rhombohedral AlGa₃SbP₃ (R3m) | r²SCAN | unit-cell volume (hexagonal axes): 539.3 Å³ | number of formula units Z: 3
Ca3Ru4Ge4 (I-43m) | r²SCAN | unit cell volume: 431.9 Å³ | number of atoms in the cell: 22
tetragonal InZrN₂ (P4/mmm) | GGA-PBEsol | conventional cell volume (4 atoms): 49.86 Å³
monoclinic Na₃PuI₆ (C2) | r²SCAN+rVV10 | cell volume (20 atoms): 762.2 Å³
cubic Sr₂ZrSnO₆ (Fm-3m) | GGA-PBEsol | unit cell volume (40 atoms): 548.2 Å³ | volume per atom: 13.70 Å³
orthorhombic PtAl (Pmmn) | PET-OMat-S (machine-learned potential) | unit cell volume (Z = 2): 60.69 Å³ | volume per atom: 15.17 Å³
orthorhombic MgAgAl (Imma) | GGA-PBEsol | unit cell volume: 214.5 Å³ | number of formula units Z: 4 | volume per atom: 17.88 Å³
Ba4In2Te2S5 (P4/mbm) | r²SCAN+rVV10 | cell volume (26 atoms): 773.5 Å³
monoclinic ordered Sn₀.₂₅Ge₀.₂₅Si₀.₅O₂ (C2) | r²SCAN | unit cell volume: 362.7 Å³ | number of atoms in the cell: 24 | volume per atom: 15.11 Å³
cubic Cs₂AgIrCl₆ (Fm-3m) | GGA-PBE | unit cell volume: 1106 Å³ | number of atoms in the cell: 40
tetragonal Ti₂ONF₂ (P4/mmm) | r²SCAN | conventional cell volume (Z = 1): 64.08 Å³
cubic TaMn₇Ni₈Sb₈ (F-43m) | r²SCAN | unit cell volume (96 atoms): 1655 Å³
W2RhCo5 (Amm2) | GGA-PBEsol | unit cell volume: 186.5 Å³ | number of atoms in the cell: 16
Sc4GaAlN6 (Amm2) | HSE | unit cell volume: 254.3 Å³ | number of formula units Z: 2 | volume per atom: 10.59 Å³
monoclinic Li₂TiVO₄ (P2/m) | r²SCAN+U | unit-cell volume (Z = 1): 72.72 Å³ | volume per atom: 9.090 Å³
triclinic PbPt₂O₄ (P-1) | r²SCAN+rVV10 | unit cell volume: 183.0 Å³ | number of formula units Z: 2
Ca3BN3 (P4/mmm) | MS2 | unit cell volume: 102.9 Å³ | number of formula units Z: 1
diyttrium carbide electride | r²SCAN | unit cell volume (hexagonal axes): 208.6 Å³ | number of formula units Z: 3
GaMo3Te3 (P63/m) | r²SCAN+rVV10 | conventional cell volume: 336.8 Å³ | number of atoms in the cell: 14
Bi2Sn5I10 (R-3m) | r²SCAN+rVV10 | unit cell volume (hexagonal axes): 2048 Å³ | number of formula units Z: 3
hexagonal Pb₃CrS₅ (P6₃/mcm) | r²SCAN | unit cell volume (Z = 2): 394.9 Å³ | volume per atom: 21.94 Å³
trigonal PtAuAs₂ (P-3m1) | r²SCAN | unit cell volume: 76.99 Å³ | number of atoms in the cell: 4 | volume per atom: 19.25 Å³
monoclinic Sr₂Mg₂ZnHg₃Si₄ (Cm) | PET-OMat-S (machine-learned potential) | volume of the unit cell: 536.7 Å³ | number of formula units Z: 2 | volume per atom: 22.36 Å³
Hf3Zr3RhSb2 (P-62m) | PET-MAD-S 1.6 (machine-learned potential) | unit cell volume (Z = 1): 192.9 Å³ | volume per atom: 21.44 Å³